When RbLu2F7 (Cmmm, #65) is calculated with DFT-r2SCAN, the volumetric mass density is 6.32 g/cm3, the ΔE vs. competing phases is 48 meV per atom and the cohesive energy of the solid is 5.66 eV per atom.

When TaMoPt4 (Pmmm, #47) is calculated with rev-vdW-DF2, the volumetric mass density is 18.85 g/cm3, the ΔE vs. competing phases is 25 meV per atom and the DOS(E_F) is 0.60 per eV per atom.

We ran DFT-r2SCAN on Lu4Pt3Si (Pmn21) and found that its volumetric mass density is 13.11 g/cm3, its ΔE vs. competing phases is 23 meV per atom, its cohesive energy of the solid is 6.10 eV per atom and its DOS(E_F) is 0.43 per eV per atom.

We ran DFT-PBEsol on Rh2RuO6 (P42/mnm, #136) and found that its volumetric mass density is 7.25 g/cm3 and its DOS(E_F) is 0.42 per eV per atom.

We ran DFT-r2SCAN on BeCN2 (Cmc21) and found that its volumetric mass density is 2.70 g/cm3 and its cohesive energy of the solid is 5.84 eV per atom.

We ran DFT-r2SCAN on Hf2SnN MAX phase (P63/mmc, #194) and found that its volumetric mass density is 12.24 g/cm3, its ΔE vs. competing phases is 65 meV per atom, its cohesive energy of the solid is 6.28 eV per atom and its DOS(E_F) is 0.37 per eV per atom.

When ScIr3B2 (P6/mmm) is calculated with DFT-PBE, the volumetric mass density is 13.15 g/cm3, the cohesive energy of the solid is 6.82 eV per atom and the DOS(E_F) is 0.24 per eV per atom.

When Sr2Rh4IrB4 (Fmmm) is calculated with DFT-r2SCAN, the volumetric mass density is 8.71 g/cm3, the ΔE vs. competing phases is 4 meV per atom, the cohesive energy of the solid is 5.84 eV per atom and the DOS(E_F) is 0.38 per eV per atom.

When FeBr2·2H2O (C2/m, #12) is calculated with r2SCAN+U+rVV10, the volumetric mass density is 3.37 g/cm3 and the ΔE vs. competing phases is -26 meV per atom.

We ran DFT-PBEsol on ordered Al0.5In0.5 (P4/mmm, #123) and found that its volumetric mass density is 5.562 g/cm3, its average distance from each atom to its closest neighbor is 3.066 Å, its average distance from Al to its 12 nearest neighbors is 3.109 Å and its average distance from In to its 12 nearest neighbors is 3.109 Å.

We ran r2SCAN+rVV10 on CaTl2Pb2 (C2/m, #12) and found that its volumetric mass density is 9.88 g/cm3, its cohesive energy of the solid is 2.88 eV per atom and its DOS(E_F) is 0.457 per eV per atom.

We ran DFT-r2SCAN on Cs2PtC2 (P-3m1, #164) and found that its volumetric mass density is 5.51 g/cm3, its ΔE vs. competing phases is -52 meV per atom and its cohesive energy of the solid is 4.63 eV per atom.

When Zn4OSe3 (R3m, #160) is calculated with DFT-PBEsol, the volumetric mass density is 5.461 g/cm3, the average distance from each atom to its closest neighbor is 2.259 Å, the unit cell dimension a is 3.819 Å, the lattice parameter c is 37.16 Å and the mean O-site bond distance (CN = 4) is 2.167 Å.

When LuY2C6 (I4/mmm, #139) is calculated with DFT-PBE, the volumetric mass density is 5.76 g/cm3, the ΔE vs. competing phases is 88 meV per atom, the cohesive energy of the solid is 6.82 eV per atom and the DOS(E_F) is 0.25 per eV per atom.

We ran DFT-r2SCAN on KNa2Ag3P2 (R-3m, #166) and found that its volumetric mass density is 4.22 g/cm3, its ΔE vs. competing phases is -4 meV per atom and its cohesive energy of the solid is 2.67 eV per atom.

We ran r2SCAN+U on Ni3Fe2GeO8 (R-3m, #166) and found that its volumetric mass density is 5.68 g/cm3 and its ΔE vs. competing phases is 15 meV per atom.